Calculated properties

AlInSb2 (P-4m2, #115)
functional: PBEsol
conventional cell volume: 127.3 Å³
number of formula units Z: 1

RhCoP (P4/nmm, #129)
functional: PBEsol
conventional cell volume: 69.58 Å³
number of formula units Z: 2

V3NbFe2 (P4/mmm, #123)
functional: PBEsol
conventional cell volume: 76.55 Å³
number of atoms in the cell: 6

Bi2NiPd4Te4 (P3m1, #156)
functional: r2SCAN
conventional cell volume (Z = 1): 247.8 Å³

LaV3O9 (P21/m, #11)
functional: HSE06+D3
conventional cell volume: 333.3 Å³
number of atoms in the cell: 26

Li2MgPb (P63/mmc, #194)
functional: PBEsol
conventional cell volume (8 atoms): 176.5 Å³

ZrSiO4 (Cmmm)
functional: PET-OMat-S+D3(BJ) (machine-learned potential)
conventional cell volume: 124.4 Å³
number of atoms in the cell: 12

Li2GaAlO4 (C2/m, #12)
functional: PBEsol
conventional cell volume: 135.4 Å³
number of atoms in the cell: 16